DFT results

Within r2SCAN meta-GGA, a (20-1) slab of Bi2GaO5 (space group No. 15) (top layer O, then O and Bi) is found to have a mean tensile surface stress (τ11 + τ22)/2 of 0.7 N/m.
A (100) slab of Cs2NaCoF6 (space group No. 12) (top layer Cs, then F) was studied in r²SCAN+U, where its mean tensile surface stress (τ11 + τ22)/2 equals 0.3 N/m.
Within r2SCAN meta-GGA, the (100) surface of CaRhIn4 (space group Pmma) (ending in half a plane of In over In and CaRhIn) is found to have a mean tensile surface stress (τ11 + τ22)/2 of 0.3 N/m.
A (131) slab of Ba5LaO6 (space group No. 12) (top layer O, then Ba5LaO4) was studied in r2SCAN meta-GGA, where its mean tensile surface stress (τ11 + τ22)/2 equals 1.7 N/m.